Simulation summary

When intermetallic La$_2$MnRuGa$_2$ (space group P-4m2, no. 115) is calculated with r2SCAN, the magnetic moment is 0.00 μB/formula unit.

We ran HSE06 on intermetallic IrNi$_6$Ag (space group P4/mmm, no. 123) (remark: doubtful; another spin order may be lower) and found that its magnetic moment is 6.37 μB/formula unit.

When AgGaTe$_2$ (silver gallium ditelluride) (space group I-42d, no. 122) is calculated with r2SCAN+rVV10, the magnetic moment is 0.00 μB/formula unit.

When the barium bismuth nickel oxide Ba$_2$BiNiO$_6$ (space group Fm-3m, no. 225) is calculated with r2SCAN, the magnetic moment is 0.00 μB/formula unit.

We ran r2SCAN on intermetallic Zr$_2$CrNi$_9$ (space group P4/mmm, no. 123) and found that its magnetic moment is 2.5 μB/formula unit.

When Mg$_2$Co$_5$GeB$_2$ (space group P4/mbm, no. 127) is calculated with r2SCAN, the magnetic moment is 0.00 μB/formula unit.

We ran r2SCAN+rVV10 on NaIn$_5$Se$_5$S$_3$ (space group Cm, no. 8) and found that its magnetic moment is 0.00 μB/formula unit.

When the lithium yttrium ruthenium oxide LiY$_2$RuO$_6$ (space group C2/m, no. 12) is calculated with r2SCANh (remark: another spin order may be lower), the magnetic moment is 3.0 μB/formula unit.

We ran PBEsol on intermetallic PtNi$_2$ (space group P2/m, no. 10) and found that its magnetic moment is 1.60 μB/formula unit.

We ran r2SCAN+rVV10 on RbTl$_3$Cl$_2$F$_2$ (space group R-3m, no. 166) and found that its magnetic moment is 0.00 μB/formula unit.

When BaCa$_2$B$_{12}$O$_{21}$ (space group Pm, no. 6) is calculated with r2SCAN, the magnetic moment is 0.00 μB/formula unit.

We ran r2SCAN on MnZnCuCaSe4 (space group R3m, #160) (remark: the magnetic order is undecided) and found that its magnetic moment is 1.80 μB/formula unit.

When the calcium ruthenium oxide CaRuO$_4$ (space group Pbcn, no. 60) is calculated with r2SCAN, the magnetic moment is 0.00 μB/formula unit.

We ran rev-vdW-DF2 on defect chalcopyrite cadmium indium telluride and found that its magnetic moment is 0.00 μB/formula unit.

We ran r2SCAN on the calcium scandium iridium oxide Ca$_2$ScIrO$_6$ (space group P2$_1$/c, no. 14) and found that its magnetic moment is 2.0 μB/formula unit.

We ran vdW-DF3-opt2 on LuOBr (space group P4/nmm) and found that its magnetic moment is 0.00 μB/formula unit.

When EuCoC2 (space group #38) is calculated with r2SCAN, the magnetic moment is 6.0 μB/formula unit.

When the thorium chromium boride ThCr$_2$B$_6$ (space group Immm, no. 71) is calculated with r2SCAN, the magnetic moment is 0.00 μB/formula unit.

We ran r2SCAN+U on the copper iron oxide Cu$_3$FeO$_6$ (space group Ia-3, no. 206) and found that its magnetic moment is 5.0 μB/formula unit.

We ran r2SCAN+U+rVV10 on CrSnF7 (space group P2/c) and found that its magnetic moment is 0.00 μB/formula unit.

We ran r2SCAN+U on the lithium cobalt manganese oxide Li$_3$Co$_3$MnO$_8$ (space group C2/m, no. 12) and found that its magnetic moment is 0.00 μB/formula unit.

We ran PBE on intermetallic Fe$_3$Pd$_2$ (space group I4/mmm, no. 139) and found that its magnetic moment is 9.22 μB/formula unit.

We ran r2SCAN+rVV10 on the hafnium titanium nitride Hf$_2$TiN$_4$ (space group Cmc2$_1$, no. 36) and found that its magnetic moment is 0.00 μB/formula unit.

When the neodymium yttrium scandium oxide NdYSc$_2$O$_6$ (space group Pmc2$_1$, no. 26) is calculated with r2SCAN (remark: 4f moments left out), the magnetic moment is 0.00 μB/formula unit.

When the lithium silver boride Li$_3$Ag$_2$B$_2$ (space group R-3m, no. 166) is calculated with r2SCAN+rVV10, the magnetic moment is 0.00 μB/formula unit.

When Ba2MgO3 (space group Cmc21) is calculated with r2SCAN, the magnetic moment is 0.00 μB/formula unit.

We ran r2SCAN on Ba$_2$NiGe$_2$P$_5$ (space group P2$_1$/c, no. 14) and found that its magnetic moment is 0.00 μB/formula unit.

We ran optB86b-vdW on GaSiTe (space group R-3m, no. 166) and found that its magnetic moment is 0.00 μB/formula unit.

When the gadolinium cesium sodium sulfide Gd$_3$CsNa$_2$S$_6$ (space group C2/m, no. 12) is calculated with AM05+U (remark: another spin order may be lower), the magnetic moment is 21.0 μB/formula unit.

When the magnesium cadmium zinc telluride Mg$_8$CdZn$_3$Te$_{12}$ (space group P1, no. 1) is calculated with r2SCAN+rVV10, the magnetic moment is 0.00 μB/formula unit.

We ran r2SCAN+rVV10 on Ca4NiN3 (space group Amm2) and found that its magnetic moment is 0.00 μB/formula unit.

We ran HSE06 on Y$_2$NCl$_3$ (space group C2/c, no. 15) and found that its magnetic moment is 0.00 μB/formula unit.